| compound | symmetry | method | PBEsol saturation magnetization μ_0M_s [T] |
|---|---|---|---|
| potassium ozonide (KO₃) | I4/mcm, No. 140 | DFT-PBEsol | 0.00 |